DFT results

formula, space group, method, remark, result, observed
monoclinic Sn3SeTe2, C2/c, r²SCAN, -, crystal density 6.240 g/cm³; average nearest-neighbour interatomic distance 3.058 Å; cell parameter a 7.633 Å; lattice parameter b 13.33 Å; cell parameter along the c axis 7.666 Å; conventional unit cell angle β 109.6 °, -
rhombohedral TlBiSe2, R-3m, r²SCAN, -, crystal density 7.86 g/cm³; decomposition energy ΔE_d (compound minus competing phases) -49 meV atom⁻¹; cohesive energy per atom 2.86 eV per atom, -
cubic BiCoSe, P213, r2SCAN+rVV10, -, crystal density 10.13 g/cm³; decomposition energy ΔE_d (compound minus competing phases) 83 meV atom⁻¹; cohesive energy per atom 3.57 eV per atom, -
monoclinic LiNi5, C2/m, r²SCAN, -, crystal density 7.91 g/cm³; decomposition energy ΔE_d (compound minus competing phases) 35 meV atom⁻¹; cohesive energy per atom 4.11 eV per atom; density of states at the Fermi energy 0.93 per eV per atom, -
"SiBON glass (39.2 at.% Si, 2.5 at.% B, 10.5 at.% O and 47.8 at.% N)", -, r2SCAN+rVV10, a learned potential made the glass, volumetric mass density 2.93 g/cm³, -
monoclinic La3Mn2S6Cl, P21, r²SCAN, -, crystal density 4.35 g/cm³; decomposition energy ΔE_d (compound minus competing phases) 77 meV atom⁻¹; cohesive energy per atom 5.11 eV per atom, -
trigonal InGeP, P3m1, r²SCAN, doubtful, crystal density 5.732 g/cm³; shortest interatomic distance involving In 2.862 Å, -
"silicon zinc strontium oxide glass (Zn/(Si+Zn+Sr) = 0.33, Sr/(Si+Zn+Sr) = 0.09)", -, r2SCAN+rVV10, a learned potential made the glass, volumetric mass density 3.32 g/cm³, -
hexagonal Hf5B2, P-6m2, r²SCAN, -, crystal density 12.72 g/cm³; decomposition energy ΔE_d (compound minus competing phases) 21 meV atom⁻¹; cohesive energy per atom 6.75 eV per atom; density of states at the Fermi energy 0.42 per eV per atom, -
tetragonal Pt3Te, I4/mmm, r2SCAN+rVV10, -, crystal density 15.42 g/cm³; decomposition energy ΔE_d (compound minus competing phases) 78 meV atom⁻¹; cohesive energy per atom 5.32 eV per atom; density of states at the Fermi energy 0.80 per eV per atom, -
orthorhombic SrGa2Te4, Cccm, r2SCAN+rVV10, -, crystal density 5.33 g/cm³; decomposition energy ΔE_d (compound minus competing phases) -20 meV atom⁻¹; cohesive energy per atom 3.45 eV per atom, -
CsCl-type BaTe, -, r2SCAN+rVV10, -, crystal density 5.87 g/cm³; decomposition energy ΔE_d (compound minus competing phases) 142 meV atom⁻¹; cohesive energy per atom 4.32 eV per atom, "BaTe (Fm-3m): density 5.13 g/cm³ (298 K), cohesive energy 707 kJ/mol (heats of formation)"
tetragonal CsK2Ag2H4I4F5, P-42m, r²SCAN, -, crystal density 3.98 g/cm³; decomposition energy ΔE_d (compound minus competing phases) 6 meV atom⁻¹; cohesive energy per atom 3.06 eV per atom, -
trigonal CoRh5, P-3m1, r²SCAN, -, crystal density 11.9 g/cm³, -
hexagonal Ca6PdSb2, P-62m, r2SCAN+rVV10, -, crystal density 3.67 g/cm³, -
tetragonal LaAuGa3, I-4m2, r²SCAN, -, crystal density 8.92 g/cm³, -
VN, P63/mmc, r²SCAN, -, crystal density 6.37 g/cm³; decomposition energy ΔE_d (compound minus competing phases) 40 meV atom⁻¹; cohesive energy per atom 6.04 eV per atom; density of states at the Fermi energy 0.24 per eV per atom, "VN (NaCl type, Fm-3m): density 6.102 g/cm³ (X-ray density); VN (rock-salt, Fm-3m): cohesive energy 6.25 eV per atom"
monoclinic AgCuSe2, P21/c, r2SCAN+rVV10, -, crystal density 6.84 g/cm³; decomposition energy ΔE_d (compound minus competing phases) 78 meV atom⁻¹; cohesive energy per atom 3.25 eV per atom, -
monoclinic MnFeO3, P21, r2SCAN+U, -, crystal density 4.90 g/cm³; decomposition energy ΔE_d (compound minus competing phases) 55 meV atom⁻¹, "MnFeO3 (bixbyite, Ia-3): density 4.945 g/cm³"
amorphous Al52Si30Y18 oxynitride with 13% N, -, r2SCAN+rVV10, a learned potential made the glass, volumetric mass density 3.37 g/cm³, -
orthorhombic Hg3BeS4, Pmn21, r2SCAN+rVV10, -, crystal density 6.95 g/cm³; decomposition energy ΔE_d (compound minus competing phases) 49 meV atom⁻¹; cohesive energy per atom 2.74 eV per atom, -
monoclinic Rb4Sc15S21, Cm, r²SCAN, -, crystal density 3.12 g/cm³; decomposition energy ΔE_d (compound minus competing phases) 38 meV atom⁻¹; cohesive energy per atom 5.22 eV per atom; density of states at the Fermi energy 0.29 per eV per atom, -
orthorhombic SrGeO2, Pbcm, r²SCAN, -, crystal density 4.88 g/cm³; decomposition energy ΔE_d (compound minus competing phases) 79 meV atom⁻¹; cohesive energy per atom 5.16 eV per atom, -
BaNpO4, Pbcm, r2SCAN+rVV10, -, crystal density 7.73 g/cm³; decomposition energy ΔE_d (compound minus competing phases) -74 meV atom⁻¹; cohesive energy per atom 6.41 eV per atom, -